| crystal | symmetry | theory | hole mass (in the ab plane) [m_e] | hole mass (along c) [m_e] |
|---|---|---|---|---|
| Cs3Tl(SeO3)2 | P-3m1, #164 | r2SCAN | 0.75 | 1.2 |